First-principles data

CsCl-type ErMg by PBE (remark: other calculations of this phase find no net moment) → total spin moment per formula unit 2.55 μB
B7Co4Nb3 (space group Cmcm) by r2SCAN (remark: the magnetic order is undecided) → total magnetic moment 1.32 μB/formula unit
Co3InSn2 (space group P6/mmm) by PBEsol (remark: the magnetic order is undecided) → net magnetisation 0.87 μB per formula unit
corundum-type rhodium(III) oxide by r2SCAN → total spin moment 0.00 μB per formula unit
AlCoCs4Cu4F24Mg (space group P2/m) by r2SCAN+U → net moment 0.00 μB/formula unit
Al3ClK2O12Si3Tl2 (space group P23) by r2SCAN → magnetic moment 0.00 μB per formula unit
NiAs-type MnSb (space group P63/mmc) by r2SCAN → net moment m per formula unit 3.7 μB
Al8Cu4Gd (space group I4/mmm) by PBE+U → total spin moment 0.00 μB/formula unit
BaGeP2 (space group I-42d) by HSE06+D3 → magnetic moment per formula unit 0.00 μB
Br6CaCs2Mn (space group P-3m1) by HSE06 (remark: other calculations of this phase find no net moment) → magnetic moment 5.0 μB/formula unit
NiPY (space group I4_1md) by r2SCAN → magnetic moment per formula unit 0.00 μB
K2NaCrH6 (space group Fm-3m) by r2SCAN (remark: other calculations of this phase find no net moment) → total magnetic moment per formula unit 3.0 μB